Calculations on ZnPd5Sb (P4/mmm) with r2SCAN yield a mean atomic volume of 16.5 Å3/atom.
Calculations on Rb2Na2CmO4 (C2/m) with r2SCAN yield an electron effective mass m* of 5.60 m_e.
With LDA, we obtain for ordered AgZnAl0.5Ga0.5Se3 (P1) a mean atomic volume of 23.1 Å3/atom.
With r2SCAN+U, we obtain for Ti5Sr5O13 (P-1) a net magnetization of 0.00 Bohr magnetons per atom.